DFT results

Crystal & Space group & Functional & Result \\
\hline
InPb₄Te₅ & I4/mmm & PBEsol & unit cell volume 653.9 Å³; number of formula units Z 2; volume per atom 32.70 Å³ \\
Sr₂HfNbO₆ & P4/mmm & LDA & unit cell volume (Z = 1) 130.6 Å³; volume per atom 13.06 Å³ \\
Cs2AgEuCl6 & Fm-3m & r2SCAN & unit cell volume (40 atoms) 1252 Å³ \\
SrCuSn₂Ge & I4mm & r2SCAN & unit-cell volume 237.2 Å³; number of formula units Z 2 \\
Hf₂Nb₂Zn & I4/mmm & PBEsol & unit cell volume 182.0 Å³; number of atoms in the cell 10 \\
Mo4SSeTe6 & Pm & r²SCAN+D3(BJ) & cell volume V 284.4 Å³; number of formula units Z 1; volume per atom 23.70 Å³ \\
VSnNbS₆ & R3 & rev-vdW-DF2 & unit-cell volume (hexagonal axes) 556.1 Å³; number of atoms in the cell 27 \\
δ-WN & P6̄m2 & LDA & unit cell volume (Z = 1) 19.78 Å³ \\
orthorhombic PdS₂ & - & vdW-DF-cx & cell volume V 222.4 Å³; number of atoms in the cell 12; volume per atom 18.53 Å³ \\
BaZnO2 & Cmcm & rigid-ion Morse (force field) & unit cell volume (16 atoms) 247.8 Å³; volume per atom 15.49 Å³ \\
Ca2Ni3O8 & C2/m & r²SCAN+rVV10 & cell volume (Z = 2) 284.7 Å³ \\
ZrInAl₂ & I4̄m2 & MACE-MPA-0 (machine-learned potential) & cell volume V 151.4 Å³; number of atoms in the cell 8; volume per atom 18.92 Å³ \\
EuZnGa₃ & Pm3̄m & PBE+U & unit cell volume (15 atoms) 309.9 Å³; volume per atom 20.66 Å³ \\
TiNbGe4 & F222 & SCAN & volume of the unit cell 381.1 Å³; number of formula units Z 4 \\
ordered Ga₀.₅Al₀.₅Sb & R3m & HSEsol & volume of the unit cell (hexagonal axes) 341.0 Å³; number of atoms in the cell 12; volume per atom 28.42 Å³ \\
LiOH·H2O & Cm & r²SCAN+D4 & unit cell volume (12 atoms) 99.84 Å³ \\
Ruddlesden-Popper Sr2TiO4 & I4/mmm & r²SCAN+rVV10 & volume of the unit cell (14 atoms) 188.6 Å³ \\
MAX-phase Ti₂AlN & - & PBEsol, at 300 K with vibrations, on the crystal relaxed again in that & volume of the unit cell (Z = 2) 104.0 Å³ \\
BaSbPO₂ & P4/mmm & r2SCAN & unit-cell volume 91.43 Å³; number of formula units Z 1 \\
Sc₅GaTe₄ & R3̄m & r²SCAN+rVV10 & volume of the unit cell (hexagonal axes, 30 atoms) 735.6 Å³ \\
Ta₅W & P3̄m1 & SevenNet-l3i5 (machine-learned potential) & unit cell volume 108.0 Å³; number of atoms in the cell 6 \\
Ba₂GaSnN & P2₁/m & r2SCAN & volume of the unit cell (10 atoms) 295.7 Å³ \\
RbK2FeO5 & I4/mcm & r2SCAN & volume of the unit cell (Z = 4) 627.8 Å³; volume per atom 17.44 Å³ \\
CoTi₂Te₄ & C2/m & BEEF-vdW & conventional cell volume 319.3 Å³; number of atoms in the cell 14 \\